Computed values

Crystal  Symmetry  Theory  Result
SbTe  P-3m1  r2SCAN+rVV10  unit cell volume (12 atoms) 388.8 Å³
CuIr4Sn4Zn  C2/m  optPBE-vdW  unit cell volume (Z = 2) 374.7 Å³; volume per atom 18.73 Å³
Ge4PbSe5  I4/mmm  GGA-PBEsol  cell volume 463.1 Å³; number of atoms in the cell 20
Be2CdHgTe4  I-42m  HSE  cell volume 452.9 Å³; number of formula units Z 2
GaMnPdRh  P2_1/m  r²SCAN  volume of the unit cell (16 atoms) 225.8 Å³
Fe2Pd3Zn  P4/mmm  HSEsol  cell volume V 82.26 Å³; number of atoms in the cell 6
Bi4S6Sb4Se5Te  Pm  PET-OMat-S+D3(BJ) (machine-learned potential)  unit cell volume 530.6 Å³; number of formula units Z 1; volume per atom 26.53 Å³
CoRuSi3V  Pmm2  r²SCAN  cell volume V 83.95 Å³; number of formula units Z 1